First-principles data

Compound  Symmetry  System  Method  Result
Mg2Au2Bi  P4/mbm  -  r2SCAN  energy above hull (E_hull) 88 meV atom⁻¹; atomization energy per atom 2.91 eV/atom; density of states at the Fermi energy 0.33 per eV per atom; γ_bare 3.90 mJ/(mol K²); mass density 10.49 g/cm3; ΔE_f with SOC -0.387 eV/atom
L12 ZrIr3  Pm-3m  -  PBEsol  lowest ω_opt(Γ) (< 0 if imaginary) 142.5 cm-1; direction-averaged CLTE at 300 K 6.567 ppm/°C; Grüneisen γ(300 K) 2.217; molar heat capacity at constant pressure and 300 K 98.32 J/(mol K); S at 298.15 K 137.88 J/(mol K)
InGa3TiSb5  R3m  on the lattice of InGa3AlSb5  PBEsol+DMFT  Sommerfeld constant 37.92 mJ/(mol K²)
Rb2NpRu3O12  P2  -  r2SCAN  energy above hull (E_hull) 25 meV atom⁻¹; atomization energy per atom 4.94 eV/atom; density of states at the Fermi energy 0.23 per eV per atom; γ_bare 9.7 mJ/(mol K²); mass density 5.50 g/cm3; ΔE_f with SOC -1.688 eV/atom
SrAl2P2  P63/mmc  -  PET-OMAD-S (machine-learned potential)  S at 298.15 K 132.40 J/(mol K)
Ni3Cu(010) surface  C2/m  3.7 Å film  PBEsol+DMFT  Sommerfeld constant 119.68 mJ/(mol K²)
Ni6Ga2N  P4/mmm  -  r2SCAN  energy above hull (E_hull) 66 meV atom⁻¹; atomization energy per atom 4.47 eV/atom; density of states at the Fermi energy 0.75 per eV per atom; γ_bare 15.93 mJ/(mol K²); mass density 8.63 g/cm3
ZrPtNi4  F-43m  -  PBEsol+DMFT  Sommerfeld constant 23.562 mJ/(mol K²)
Ti6Ga2C  P-62m  -  r2SCAN  energy above hull (E_hull) 79 meV atom⁻¹; atomization energy per atom 5.09 eV/atom; density of states at the Fermi energy 0.54 per eV per atom; γ_bare 11.34 mJ/(mol K²); mass density 5.48 g/cm3
YScV2O8  I-4m2  -  r2SCAN  vibrational entropy S_vib at T = 50 K 12 J/(mol K); vibrational entropy S_vib at T = 100 K 53 J/(mol K); vibrational entropy S_vib at T = 200 K 149 J/(mol K); vibrational entropy S_vib at T = 298 K 229 J/(mol K); vibrational entropy S_vib at T = 600 K 403 J/(mol K); vibrational entropy S_vib at T = 1000 K 546 J/(mol K)
Co4InAs3  Imm2  -  r2SCAN  energy above hull (E_hull) 74 meV atom⁻¹; atomization energy per atom 3.87 eV/atom; density of states at the Fermi energy 0.36 per eV per atom; γ_bare 6.80 mJ/(mol K²); mass density 8.52 g/cm3
Li2AuSn2  I41/amd  -  r2SCAN  energy above hull (E_hull) 0.0 meV atom⁻¹; atomization energy per atom 3.09 eV/atom; density of states at the Fermi energy 0.27 per eV per atom; γ_bare 3.15 mJ/(mol K²); mass density 7.18 g/cm3; ΔE_f with SOC -0.479 eV/atom